Simulation summary

Q: What does r2SCAN give for Rb3Mg2SnF9 (space group P-3m1)?
A: The conventional cell volume (15 atoms) is 231.2 Å³.

Q: What does r2SCAN give for VPd3S (space group Cc, #9)?
A: The unit cell volume is 297.6 Å³ and the number of formula units Z is 4.

Task: estimate the HSE06 result for SrCaSe4 (space group P4/nbm, #125).
Answer: unit cell volume 313.6 Å³, number of formula units Z 2 and volume per atom 26.13 Å³

Q: What does LDA give for InGaAlN3 (space group P3m1, #156)?
A: The conventional cell volume is 72.25 Å³, the number of atoms in the cell is 6 and the volume per atom is 12.04 Å³.

Q: What does MACE-MPA-0 (machine-learned potential) give for CdZrBi (space group P4/nmm, #129)?
A: The cell volume V (Z = 2) is 152.5 Å³.

Q: What does PET-OMAD-S (machine-learned potential) give for Ta2Sn (space group I4/mmm)?
A: The conventional cell volume is 111.7 Å³ and the number of atoms in the cell is 6.

Task: estimate the PBEsol result for B1 lutetium nitride.
Answer: volume of the unit cell (Z = 4) 104.5 Å³

Q: What does r2SCAN give for W6IrRh (space group Pm-3, #200)?
A: The volume of the unit cell is 123.8 Å³ and the number of atoms in the cell is 8.